Calculated properties

According to GGA-PBEsol, Sn₂Zn₃Ag₃ in Pmm2, no. 25 has a cell volume (8 atoms) of 146.0 Å³ and a volume per atom of 18.26 Å³. At the r²SCAN level, Si₃GeO₈ in P4/mmm, no. 123 shows a conventional cell volume of 96.35 Å³ and a number of formula units Z of 1. At the r²SCAN+D3(BJ) level, BiYK₂S₄ in P2/m, no. 10 shows a unit cell volume (8 atoms) of 208.5 Å³. At the r²SCAN level, vacancy-ordered double perovskite SnK₂Br₆ in Fm3̄m, no. 225 shows a unit cell volume (Z = 4) of 1201 Å³. At the PET-OMAD-S (machine-learned potential) level, InAl₃Ti₂N₆ in P1, no. 1 shows a volume of the unit cell of 141.4 Å³, a number of formula units Z of 1 and a volume per atom of 11.78 Å³. At the SevenNet-0 (machine-learned potential) level, InCuO₂ in Pna2₁, no. 33 shows a unit cell volume (16 atoms) of 280.6 Å³ and a volume per atom of 17.54 Å³. According to HSE, Cs2TiO3 in Cmcm has a unit cell volume (24 atoms) of 477.6 Å³. According to r²SCAN+rVV10, SnCl4·3H2O in P21/c has a cell volume V of 803.6 Å³ and a number of atoms in the cell of 56. At the SevenNet-l3i5 (machine-learned potential) level, Cs6AgAuO2 in P-6m2 shows a unit cell volume (10 atoms) of 405.5 Å³. At the GGA-PBE level, TaCu₂KS₄ in Ama2, no. 40 shows a cell volume of 789.4 Å³ and a number of formula units Z of 4. According to mBEEF, Y₄AsBiSb₂ in Cmmm, no. 65 has a cell volume of 461.1 Å³ and a number of atoms in the cell of 16. According to r²SCAN+SOC, TiZrBi in I4/mmm has a conventional cell volume (Z = 4) of 267.3 Å³. At the r²SCAN level, IrEuGe₂ in Cmcm, no. 63 shows a volume of the unit cell (16 atoms) of 320.6 Å³. According to r²SCAN, La3Ni4Sb4 in Immm has a unit cell volume of 492.4 Å³ and a number of atoms in the cell of 22. According to LDA, Ti2Pd3Ag in P4mm has a volume of the unit cell (6 atoms) of 89.23 Å³. At the r²SCAN level, Hf4CN2 in C2/c shows a volume of the unit cell of 379.4 Å³ and a number of atoms in the cell of 28. According to WC, BaTiTe3 in P63/mmc has a volume of the unit cell (Z = 2) of 309.9 Å³ and a volume per atom of 30.99 Å³. According to r²SCAN, Ge2Te3 in P-1 has a cell volume of 373.0 Å³, a number of formula units Z of 2 and a volume per atom of 37.30 Å³. At the HSE level, cubic CaF₂ shows a cell volume V of 163.1 Å³, a number of atoms in the cell of 12 and a volume per atom of 13.59 Å³. At the r²SCAN level, ScSi₃N₅ in P2₁/m, no. 11 shows a cell volume V (18 atoms) of 204.7 Å³. According to r²SCAN+rVV10, MoTe₂O₇ in Pmn2₁, no. 31 has a unit-cell volume (20 atoms) of 309.0 Å³ and a volume per atom of 15.45 Å³. According to HSE, NiRhAl2 in R3m has a unit cell volume (hexagonal axes, Z = 3) of 163.5 Å³. At the r²SCAN level, Al₂Pt₃ in P3̄m1, no. 164 shows a volume of the conventional unit cell (5 atoms) of 77.50 Å³. According to BLYP, Cu₂SiTe₃ in Cm, no. 8 has a unit-cell volume (Z = 2) of 353.7 Å³.